{"compound": "Ta2NbSn3Se6", "space_group": "P-62m", "method": "PBEsol", "remark": "doubtful", "TaSnSe2–NbSnSe2 mixing energy (P-6m2 endmembers as reference) [meV/atom]": -0.581}